DFT results

OsGa3 [P42/mnm, tetragonal], C_Ga center, 4c position, (x, y, z) = (0, 0.5, 0), growth chemical potentials minimizing the defect's E_form
functional: r2SCAN with HSE06 band edges
defect formation energy of the +1 charge state for E_F at the valence band edge: 2.07 eV
defect formation energy of the 0 charge state for E_F at the valence band edge: 3.21 eV

cation-ordered wurtzite Zn3WN4, W_Zn center, Wyckoff position 4b (0.25, 0.33, 0.5), chemical potentials fixed by the host's decomposition products
functional: r2SCAN with HSE06 band edges
defect formation energy of the 0 charge state for E_F at the valence band edge: 3.78 eV
defect formation energy of the -1 charge state for E_F at the valence band edge: 6.49 eV

AgGaSiS4 [I-4, tetragonal], Ag_Ga center, defect formation energy minimized over growth conditions
functional: r2SCAN with HSE06 band edges
defect formation energy of the -1 charge state for E_F at the valence band edge: 2.64 eV
defect formation energy of the -2 charge state for E_F at the valence band edge: 4.26 eV
defect formation energy of the -3 charge state for E_F at the valence band edge: 8.71 eV

NaInSnS4 [I-4], In on Na's site, in the growth that favours it most
functional: r2SCAN+rVV10 with HSE06 band edges
remark: further charges may be stable
defect formation energy of the +2 charge state for E_F at the valence band edge: -2.23 eV
defect formation energy of the +1 charge state for E_F at the valence band edge: -0.65 eV
defect formation energy of the 0 charge state for E_F at the valence band edge: 1.13 eV